DFT results

N-type conduction in monoclinic Ba2Ti4O9F2 (C2/m) was studied in r²SCAN + SOC, where its S at carrier concentration 1e+18 cm⁻³ and T = 300 K equals -688 μV/K, its S at carrier concentration 1e+19 cm⁻³ and T = 300 K equals -490 μV/K, its S at carrier concentration 1e+20 cm⁻³ and T = 300 K equals -291 μV/K and its S at carrier concentration 1e+21 cm⁻³ and T = 300 K equals -92 μV/K.

Within r²SCAN+rVV10, triclinic C18H12Br2F4N2 (P-1) is found to have a m_e* at 13° from the ab-plane normal of 1.5 m_0, an electron effective mass at 11° from the a axis of 3.9 m_0 and an electron effective mass m* parallel to the reciprocal axis b* of 46 m_0.

monoclinic Cs3KTh2S6 (cesium potassium thorium sulfide) (C2/m) was studied in r²SCAN+rVV10 shifted to the HSE06 gap, where its zero-frequency electronic refractive index equals 2.10, its optical permittivity ε_opt equals 4.40, its optical constant n at 589 nm equals 2.19, its birefringence Δn at long wavelengths equals 0.089, its Δn(589 nm) equals 0.105 and its ν_d equals 16.

Within r²SCAN, rhombohedral CaZnGe2 (calcium zinc germanide) (R-3m) is found to have a DOS within ~0.2 eV of E_F of 0.463 states/eV per atom, a direction-averaged Drude plasma frequency of 5.531 eV, an unscreened plasma energy in the basal plane of 6.364 eV, a Drude plasma energy ħω_p along the c axis of 3.287 eV, a direction-averaged resistivity scaling figure of merit (ρ_0λ) of 12.73 10⁻¹⁶ Ω m² and a product of resistivity and electron mean free path in the ab plane of 9.854 10⁻¹⁶ Ω m².

Ga on Ge's site next to Sn on Ge's site in diamond-cubic Ge (Fd-3m) was studied in HSE06, where its E_b (positive = bound) for Ga_Ge^{-} + Sn_Ge^{0} → (Ga_Ge–Sn_Ge)^{-} equals -0.08 eV.

Within r²SCAN+rVV10, glassy In–Se (12 at.% In and 88 at.% Se) is found to have a density (d) of 4.558 g/cm³, an E-modulus of 15.362 GPa, a mean coordination number of 2.487 and a mean bond length of 2.504 Å.

Within PBEsol, rhombohedral Mg3HgS2Se2 (R3m) (on the lattice of Cd3HgS2Se2) (remark: without LO-TO splitting) is found to have a highest phonon wavenumber at q = 0 (without LO–TO splitting) of 337 cm-1.

Within HSE06, Mn6SbO12 (R-3) is found to have a calculated band gap in one spin channel of 4.73 eV.